| Compound | Symmetry | Case | Method | Remark | Result |
|---|---|---|---|---|---|
| hexagonal SrMn6As4 | P-6m2, hexagonal | - | hybrid DFT (HSE06) | - | theoretical minimum direct band gap 0.54 eV |
| rhombohedral YZnPO | R-3m, rhombohedral | Ho_{Y} center | hybrid DFT (HSE06) | 4f levels left out | (0/−) thermodynamic transition level above the valence band edge 2.02 eV; (0/−) thermodynamic transition level below the conduction band edge 0.02 eV |
| monoclinic RbMn(SO4)2 | C2/m, monoclinic | - | hybrid DFT (HSE06) | - | largest absolute integrated magnetization in any Mn atomic sphere 3.42 μ_B |
| Ga0.8125Al0.1875N/Ga0.6875Al0.3125N, coherently strained to (0001)-oriented GaN | - | - | HSE06+SOC | - | band offset CBM(Al0.3125Ga0.6875N) − CBM(Al0.1875Ga0.8125N) 0.141 eV; theoretical energy gap of Ga0.8125Al0.1875N 3.572 eV; theoretical energy gap of Ga0.6875Al0.3125N 3.795 eV |